Computed values

HSE06 + spin-orbit coupling predicts that holes in Al4B6O15 (R3) has a Seebeck coefficient at 900 K (doping 1e+18 per cm³) of 791 μV/K, a Seebeck coefficient at 900 K (doping 1e+19 per cm³) of 592 μV/K, a Seebeck coefficient at 900 K (doping 1e+20 per cm³) of 394 μV/K and a Seebeck coefficient at 900 K (doping 1e+21 per cm³) of 190 μV/K.